formula	functional	remark	refractive index at 633 nm
glassy Si<sub>53</sub>H<sub>37</sub>O<sub>10</sub> (1.941 g/cc)	r2SCAN with HSE06's shift	a learned potential made the glass; this method failed a lab check: refractive index	2.832